Computed values

compound  symmetry  system  method  remark  result
tetragonal Y2Cr2O7  #88  -  r²SCAN+U  -  largest atomic magnetic moment 1.76 Bohr magnetons; magnetization 0.38 T; magnetic energy difference ΔE = E_other − E_FM (lowest-energy other order) 17 meV per magnetic atom
Na2HgSiSeTe3  Cm  -  PBEsol  -  incompressibility 23 GPa
Ga4SnSb2Se  I-42m  interstitial H, in the growth that favours it most  r²SCAN+rVV10 with HSE06 band edges  further charges may be stable  defect formation energy at mid-gap 1.50 eV
cubic HfFe4Pd  #216  sheared by +6.75% between the [110] and [001] axes  MACE-MPA-0 (machine-learned potential)  -  minimum optical phonon frequency ω_min at the Γ point (imaginary modes negative) 108.5 cm^-1
orthorhombic Zr2MnNi2  #71  -  r2SCAN  -  mean Bader charge on zirconium atoms 1.37 e; mean Bader charge on manganese atoms -0.04 e; mean Bader charge on nickel atoms -1.36 e
rhombohedral Ag2InGa3  #166  -  r2SCAN  -  Ag 4d projected DOS at the Fermi level (states/eV per Ag atom) 0.059; In 5s projected DOS at the Fermi level (states/eV per In atom) 0.11; In 5p projected DOS at the Fermi level (states/eV per In atom) 0.23; Ga 4s projected DOS at the Fermi level (states/eV per Ga atom) 0.13; Ga 4p projected DOS at the Fermi level (states/eV per Ga atom) 0.28
cubic Mn3Co8Si5  #221  -  r2SCAN  -  maximum phonon frequency 406 cm^-1; average phonon frequency 264 cm^-1; θ_D (from mean phonon frequency) 507 K; largest phonon band gap 0 cm^-1; zero-point energy 49.2 meV per atom; gravimetric heat capacity at constant volume (298 K) 0.446 J/g·K
monoclinic Y2Ni2Si  #15  -  r2SCAN  -  unscreened Drude ħω_p 2.34 eV; lowest of the three principal unscreened plasma energies 2.07 eV; lowest plasmon energy 14.76 eV; plasmonic figure of merit −ε′/ε″ at 633 nm 0.15; total solar absorptance of an opaque surface 43 %; daylight transmission at 10 nm thickness 29 %